DFT results

Br5 Cl1 Cs2 Hf1 (I4mm), on the lattice of Cs2TiClBr5; PBEsol (remark: doubtful); orientationally averaged effective hole mass (harmonic average) 1.076 m₀
bcc K(110)/wurtzite-derived Zn2PN3(100) interface; r²SCAN+rVV10 (remark: this method failed a lab check: work of separation); work per unit area to separate the interface into two free surfaces 0.676 J m-2
Mg1 Ni1 Pt2 (I4/mmm); r²SCAN; average Bader charge of Mg 1.63 e; average Bader charge of Ni 0.27 e; average Bader charge of Pt -0.95 e
beta-SrCN2 (R-3m), Y on Sr's site; DD-RSH-CAM; trap level Et − Ev (+/-) 5.49 eV; trap depth Ec − Et (+/-) 0.48 eV
Ir1 Sb2 (P21/c); r²SCAN+SOC (remark: The undoped crystal's own electrons and holes change the coefficient by 10 μV/K or more up to 10¹⁸ per cm³ at 600 K and up to 10¹⁹ at 900 K, and the second set's often at heavier doping and lower temperature too. Those values hang on the gap, and on giving electrons and holes the same relaxation time. HSE06 gives these bands a gap of 0.81 eV); intrinsic Seebeck coefficient along the direction of highest electrical conductivity at 300 K 800 μV/K; intrinsic Seebeck coefficient along the direction of highest electrical conductivity at 600 K 378 μV/K; intrinsic Seebeck coefficient along the direction of highest electrical conductivity at 900 K 236 μV/K; intrinsic S at T = 300 K along the principal axis with the second-largest σ -442 μV/K; intrinsic S at T = 600 K along the principal axis with the second-largest σ -238 μV/K; intrinsic S at T = 900 K along the principal axis with the second-largest σ -164 μV/K
Ca1 Pt2 Sr1 Zn1 (Imm2); r²SCAN; volume-specific absorption cross-section σ_abs/V of a small sphere in H₂O (400–700 nm) 22 μm²/μm³; volume-specific absorption cross-section σ_abs/V of a small sphere in H₂O (700–1350 nm) 9.3 μm²/μm³
TlSe-type KInS2 (I4/mcm), (100) surface, 15.4 Å film; LDA; E_vac − E_VBM 6.2 eV
delafossite YCuO2 (R-3m); an optimally tuned hybrid (PBE-based, with a spin-orbit correction); excess of the minimum direct energy gap over Eg as predicted by the optimally tuned hybrid 0.09 eV
cesium hexafluoroscandate (P21/c); r²SCAN; energy separation between the two highest valence bands 0.00 eV
ordered Cd0.25Zn0.75Se (P-4m2), n-type carriers; r²SCAN+SOC; thermopower S with 1e+18 carriers/cm³ at 600 K -317 μV/K; thermopower S with 1e+19 carriers/cm³ at 600 K -141 μV/K; thermopower S with 1e+20 carriers/cm³ at 600 K -43 μV/K
LaTc2C2 (Fddd); r²SCAN; size of the Tc NMR quadrupolar coupling CQ 32.4 MHz; highest ν_NQR(Tc) 5.33 MHz; principal component of the electric field gradient at the carbon site -1.73 ×10²¹ V/m²; ηQ(C) 0.66
InAs/In0.5625Al0.4375As0.375Sb0.625 interface, (110) orientation, at the in-plane lattice constant of GaSb; HSE06+SOC; conduction band offset ΔEc (positive if lower in InAs) 0.953 eV; valence band offset ΔEv (positive if lower in In0.5625Al0.4375As0.375Sb0.625) -0.328 eV; calculated band gap of InAs 0.253 eV; calculated band gap of In0.5625Al0.4375As0.375Sb0.625 0.878 eV
YPt7Al4 (I4/mmm), compare: mixture; LDA; V0 (LDA) 14.81 Å3/atom; E_f (LDA) -1.045 eV/atom
Ba1 F7 Fe1 Mn1 (P21/c), (011)-oriented surface, terminated by F over F, a half-occupied layer of F and BaFeF; r²SCAN+U; surface energy σ 0.6 J m-2
cobalt monosilicide (P21/c), no spin; r²SCAN; V/N 11 Å3/atom
BNGS (P321); GW (G0W0 from r²SCAN); calculated Eg 6.0 eV